First-principles data

[LDA] palmierite-type Ba3Nb2O8, As_O (2-fold site), 1 in 16: net spin magnetization integrated over the cell = 1 μB, max. atomic spin moment ms = 0.666 μB
[r2SCAN+U] WMo2O6 (tungsten molybdenum oxide) (P42/mnm): magnetic moment per atom = 0.00 μ_B/atom
[r²SCAN] Y3RuAl3Ge2 (P-62m): shear elastic modulus = 71.3 GPa, Young's modulus = 172 GPa, Poisson ratio (ν) = 0.20, ρ = 5.54 g/cm3, bulk modulus B = 95.6 GPa, AU = 0.37
[r²SCAN] Ruddlesden-Popper K3Zn2F7, rubidium atom occupying a potassium lattice site (12-fold site), 1 in 6: calculated largest eigenvalue gap in the neighborhood of the Fermi level = 4.885 eV, calculated energy of the lowest unoccupied state relative to the highest occupied state = 4.885 eV
[r2SCAN with spin–orbit coupling] HfCuGe (I4/mmm), holes (remark: The undoped crystal's own electrons and holes change the coefficient by 10 μV/K or more up to 10²¹ per cm³ at 300 K, up to 10²¹ at 600 K and up to 10²¹ at 900 K, and the second set's often at heavier doping and lower temperature too. Those values hang on the overlap, and on giving electrons and holes the same relaxation time. HSE06 gives these bands no gap): Seebeck coefficient at 900 K and a carrier concentration of 1e+18 cm⁻³ = 1 μV K⁻¹, Seebeck coefficient at 900 K and a carrier concentration of 1e+19 cm⁻³ = 1 μV K⁻¹, Seebeck coefficient at 900 K and a carrier concentration of 1e+20 cm⁻³ = 1 μV K⁻¹, Seebeck coefficient at 900 K and a carrier concentration of 1e+21 cm⁻³ = 2 μV K⁻¹
[PET-OMat-S (machine-learned potential)] NbMoC2 (P63/mmc): bulk modulus B0 = 310 GPa
[r2SCAN+rVV10 with HSE06 band edges] vacancy-ordered double perovskite Cs2TeI6, Nb_Te: number of unpaired electrons in the +1 charge state = 0.00, number of unpaired electrons in the 0 charge state = 1
[HSE06] In2BNSb2 (Cm): DOS within ~0.2 eV of EF = 0.140 states/eV per atom
[r2SCAN+U] 9R-BaMnO3: VB1–VB2 splitting in the spin channel of the VBM = 0.02 eV
[r²SCAN] intermetallic Zr6Co5Rh (Cmmm): magnetisation μ0M = 0.34 T, spin polarisation at the Fermi level = 51 %
[r²SCAN] intermetallic CaNiGa5 (P4/mmm): Ni quadrupolar coupling magnitude = 5.42 MHz, highest Ni NQR frequency = 2.71 MHz
[r2SCAN+rVV10] Cs2K3NpS6 (cesium potassium neptunium sulfide) (C2/m): formation energy relative to the convex hull = 161 meV/atom, atomization energy per atom = 3.60 eV atom⁻¹, ρ = 3.55 g/cm3, formation enthalpy with spin-orbit coupling = -1.319 eV atom⁻¹